DFT results

formula  symmetry  case  functional  result
Cd₃Sn₂S₃Se₂  #160  at 2 GPa  HSE06  V/N 22.4 Å^3/atom
VPd₆Pt₂  #69  -  r²SCAN  V 3d PDOS at EF (states/eV/V atom) 0.86; Pd 4d PDOS at EF (states/eV/Pd atom) 0.90; Pt 5d PDOS at EF (states/eV/Pt atom) 0.91